DFT results

trigonal ZrSn2S5Se [P3m1]
functional: rVV10
cell volume (Z = 1): 214.8 Å³
volume per atom: 23.87 Å³

CaScAsSe [R3m]
functional: r²SCAN
cell volume (hexagonal axes): 280.2 Å³
number of formula units Z: 3

Sr2Sc2O5 [Pmma]
functional: r²SCAN
cell volume (Z = 2): 259.7 Å³

cubic K3Na3As2 [Pn-3m]
functional: r²SCAN
cell volume: 429.4 Å³
number of formula units Z: 2

magnetite (iron(II,III) oxide)
functional: PET-OMat-S (machine-learned potential)
remark: not the ground state
cell volume: 639.8 Å³
number of atoms in the cell: 56
volume per atom: 11.43 Å³

rhombohedral Ni2Cu3 [R-3m]
functional: r²SCAN
cell volume (hexagonal axes, 15 atoms): 165.6 Å³

Ni4Co3V9B18N18Cl32 [P3m1]
functional: r²SCAN+rVV10
cell volume (Z = 1): 1393 Å³

tetragonal GeSnO2 [P4/nmm]
functional: rev-vdW-DF2
cell volume: 129.0 Å³
number of formula units Z: 2
volume per atom: 16.13 Å³

rhombohedral AgZnSeH [R-3m]
functional: PET-OMAD-S (machine-learned potential)
cell volume (hexagonal axes, 24 atoms): 385.0 Å³

cubic Ba4GaNb3O12 [Im-3m]
functional: r²SCAN
cell volume: 540.8 Å³
number of formula units Z: 2

Ag3PTe4 [Pmn21]
functional: GGA-PBEsol
cell volume: 467.2 Å³
number of atoms in the cell: 16

tetragonal Hf2NbTe2 [I4/mmm]
functional: r²SCAN+D4
cell volume (Z = 2): 243.7 Å³
volume per atom: 24.37 Å³

cubic La2Pd2O7 [Fd-3m]
functional: r²SCAN+rVV10
cell volume (Z = 8): 1150 Å³
volume per atom: 13.07 Å³

tetragonal Ta5Ga2Sn [I4/mcm]
functional: r²SCAN
cell volume (32 atoms): 556.8 Å³
volume per atom: 17.40 Å³

triclinic Lu2Hf5O13 [P-1]
functional: r²SCANh
cell volume (Z = 2): 466.4 Å³

rhombohedral Sc2NAs [R-3m]
functional: MACE-MPA-0 (machine-learned potential)
cell volume (hexagonal axes): 186.2 Å³
number of formula units Z: 3
volume per atom: 15.52 Å³